{"formula": "barium platinum hydride BaPtH₄", "sg": "#71", "xc": "r²SCAN+rVV10", "computed energy gap [eV]": 2.3}
{"formula": "ordered Ge₀.₅Si₀.₅P", "sg": "#156", "case": "at 1 GPa", "xc": "HSE06 hybrid DFT", "computed energy gap [eV]": 1.4}